First-principles data

Compound	Symmetry	Functional	Remark	Enthalpy of formation [eV per atom]	experiment
Sn₄Ag₃	No. 166	r2SCAN	doubtful: it includes the strain energy of another functional's geometry	0.21	-
WCrSi2C4	P3m1	SevenNet-0 (machine-learned potential)	-	0.08	-
IrAgCs₂Cl₆	No. 164	PET-OMAD-S (machine-learned potential)	-	-1.17	-
Cu₂VZrSi₄	No. 99	PBEsol	-	-0.49	-
HgZn3S2Te2	R3m	PET-OMAD-S+D3(BJ) (machine-learned potential)	-	-0.41	-
Ru₄TaTi₃	No. 123	PET-OMat-S (machine-learned potential)	-	-0.65	-
TmNi2Al3	P6/mmm	r2SCAN	-	-0.70	-
Ga₅P₃Se₃	No. 25	MACE-MPA-0 (machine-learned potential)	-	-0.51	-
hexagonal Mn₅Si₃	No. 193	r²SCAN+D3	-	-0.42	formation enthalpy -231 kJ/mol, or -0.299 eV/atom (298 K)
HfSr₃GeO₇	No. 107	PBEsol	-	-2.90	-
NpY₃Cs₄S₈	No. 166	r²SCAN+rVV10	-	-2.11	-
GaCuGe	No. 216	r2SCAN	-	0.03	-